We ran r2SCAN with HSE06 band edges on N vacancy in BeCN2 (space group I-4m2) (in equilibrium with the phases into which the crystal would decompose) and found that its defect formation energy at the valence band maximum (q = +1) is 0.58 eV, its defect formation energy at the valence band maximum (q = 0) is 3.96 eV, its defect formation energy at the valence band maximum (q = -1) is 7.95 eV, its defect formation energy at the valence band maximum (q = -2) is 11.45 eV and its defect formation energy at the valence band maximum (q = -3) is 16.28 eV. We ran r2SCAN with HSE06 band edges on a Sn dopant on an As site (Sn_{As}) in AuGeAs (space group C2, #5) (under the most favorable growth conditions for the defect) and found that its defect formation energy at the valence band maximum (q = 0) is 0.84 eV and its defect formation energy at the valence band maximum (q = -1) is 0.85 eV. We ran r2SCAN with HSE06 band edges on interstitial Ga in β-Ga2Se3 (space group Cc) (in the growth that favours it most) and found that its defect formation energy at the valence band maximum (q = +3) is -1.03 eV, its defect formation energy at the valence band maximum (q = +2) is 0.10 eV, its defect formation energy at the valence band maximum (q = +1) is 0.96 eV, its defect formation energy at the valence band maximum (q = 0) is 2.83 eV and its defect formation energy at the valence band maximum (q = -1) is 4.81 eV. We ran r2SCAN with HSE06 band edges on interstitial Be (Be_{i}) in zinc beryllium selenide (ZnBe2Se3) (space group Cc, #9) (under the most favorable growth conditions for the defect) (remark: further charges may be stable) and found that its defect formation energy at the valence band maximum (q = +2) is -0.52 eV, its defect formation energy at the valence band maximum (q = +1) is 1.94 eV, its defect formation energy at the valence band maximum (q = 0) is 4.69 eV, its defect formation energy at the valence band maximum (q = -1) is 7.32 eV, its defect formation energy at the valence band maximum (q = -2) is 10.09 eV and its defect formation energy at the valence band maximum (q = -3) is 14.09 eV.